Calculated properties

When tetragonal AgAl₃P₂Se₂ [P4̄m2, tetragonal] is calculated with DFT-r2SCAN, the theoretical band gap is 1.72 eV.

When hexagonal V₂MoSe₆ [P6̄m2, hexagonal] (+2% [112̄0] uniaxial strain) is calculated with rev-vdW-DF2, the theoretical band gap is 0.00 eV.

We ran DFT (LDA) on orthorhombic TiPt₃ [Pmmn, orthorhombic] (cell parameters taken from TiNi₃) and found that its theoretical band gap is 0.00 eV.

When tetragonal YBiO₄ [I4₁/a, tetragonal] is calculated with GW (G0W0@r²SCAN), the theoretical band gap is 2.58 eV.

We ran DFT-HSE06 on zinc-blende CdSe [F4̄3m, cubic] and found that its theoretical band gap is 1.50 eV. Experiment gives it a band gap of 1.7 eV (zincblende, 300 K).

When monoclinic Ba₂Sb₂O₅ [P2₁/c, monoclinic] is calculated with DFT-HSE06, the theoretical band gap is 2.73 eV.

When tetragonal RbKBa₂P₂ [P4̄m2, tetragonal] (2/2 superlattice) is calculated with DFT-HSE06, the theoretical band gap is 1.67 eV.

We ran LC-ωPBE on monoclinic LaSbS₂Br₂ [P2₁/c, monoclinic] (geometry optimized at the r²SCAN+rVV10 level) and found that its theoretical band gap is 7.74 eV.